Simulation summary

Compound	Symmetry	System	Functional	Remark	net magnetic moment μ [μB/atom]
W3CrTc8Si4	Pm-3m	-	r2SCAN	-	0.00
elpasolite Rb2NaCrF6	-	-	r2SCAN	-	0.30
Zr10ON10	R3m	-	r2SCAN	-	0.00
triclinic copper tungstate	-	(110) surface plane, film thickness 3.4 Å	HSE06	not the ground state	0.17
Ba2YCu3O7	Pmmm	-	PBEsol	-	0.00
La6Rh3Pd	R3	-	r2SCAN	-	0.00
GaTi3N2	P6_3/mmc	-	r2SCAN	-	0.00
V10Ge3Si3	Fmm2	-	PBEsol	-	0.00